r²SCAN+rVV10 gives C6H6Au2N4Sn (C2/c) a splitting of the top two valence bands of 0.74 eV.

r²SCAN gives GaAuHf (F-43m) (remark: without LO-TO splitting) a top zone-centre optical mode of 175 cm^-1.

r²SCAN shifted to the HSE06 gap gives BaCaAg2P2 (P-3m1) a calculated absorption onset relative to the band gap of 0.51 eV, an absorption threshold for vertical transitions at α = 10 μm⁻¹ of 1.87 eV, a direct absorption coefficient at 589 nm of 16 per μm and a η_max of an ideal 0.5 μm thick solar cell (direct transitions only) of 11.6 %.

r²SCAN predicts that In2Pd9Sb (P4/mmm) has a mean interband ε″ (800–2500 nm) of 42.

WC gives RbLiGeF6 (P312) a median energy of optical excitations of 15.27 eV.

r²SCAN+rVV10 gives Ga2MgSe4 (I-4) an upper limit of the phonon spectrum of 313 cm^-1, a maximum ω_LO(Γ) of 313 cm^-1, a phonon band center of 171 cm^-1, a Debye temperature from the mean phonon frequency of 329 K, a maximum phonon gap of 16 cm^-1 and a zero-point vibrational energy of 31.9 meV atom⁻¹.

r²SCAN+rVV10 gives orthorhombic YF3(010) on top of tetragonal Ca4Sb2O(001) a work of interfacial separation of 0.48 J m⁻², a shortest nearest-neighbour distance across the interface of 2.27 angstrom and an interface dipole barrier of -0.07 eV.

r²SCAN+rVV10 gives rock-salt CdTe (Fm-3m) a bare conduction-electron plasma energy E_p of 3.24 eV, a lowest volume plasmon energy E_p of 0.90 eV, an interband threshold energy E_ib of 1.84 eV, a width of the transparent region above the plasmon frequency of 0.94 eV, a solar absorptance at zero transmittance of 62 % and a T_vis of a 10 nm film of 35 %.

r²SCAN+rVV10 predicts that Tl3LaPu2Te6 (C2/m) has a Te 5p-band center vs. VBM (occupied states) of -1.98 eV.

r²SCAN predicts that Y8Ge3PSe4 (R-3m) has a real part ε_1 of the complex permittivity for 633 nm light of 6.3 and an imaginary dielectric function ε_2(633 nm) of 10.

r²SCAN gives HfAg2F7 (C2/c) an EFG tensor eigenvalue V_zz for Ag of 6.85 ×10²¹ V/m², a quadrupole asymmetry parameter for silver of 0.24, an EFG tensor eigenvalue V_zz for Hf of -15.3 ×10²¹ V/m², a quadrupole asymmetry parameter for hafnium of 0.43, a Hf quadrupolar coupling constant C_Q (absolute value) of 1245 MHz and a highest Hf NQR frequency of 262 MHz.

MVS predicts that Mn2GeCl6 (C2/m) (on the lattice of Mn2GeBr6) has a maximum atom-resolved spin moment of 4.563 μ_B.